Calculated properties

- LiNi2Sn2 [P-6m2]: PBEsol volume of the conventional unit cell (Z = 1) 75.00 Å³
- Na2TlInBr4 [P2/m]: PBEsol volume of the conventional unit cell 243.1 Å³, number of formula units Z 1, volume per atom 30.39 Å³
- Ti2MoAl [Fm-3m]: PBEsol volume of the conventional unit cell (Z = 4) 248.7 Å³, volume per atom 15.54 Å³
- ZnCdSb2P2 [P1]: r²SCAN+SOC volume of the conventional unit cell 149.6 Å³, number of atoms in the cell 6
- ZrNi2Cu [I4/mmm]: r²SCAN-L volume of the conventional unit cell 108.0 Å³, number of atoms in the cell 8
- MgZn2Se3 [I-4m2]: WC volume of the conventional unit cell (Z = 2) 289.9 Å³, volume per atom 24.16 Å³
- CsZnBr3 [C2/m]: PBEsol volume of the conventional unit cell 700.2 Å³, number of formula units Z 4
- PbGe12Si11O46(O2) [P1]: r²SCAN volume of the conventional unit cell (Z = 1) 970.6 Å³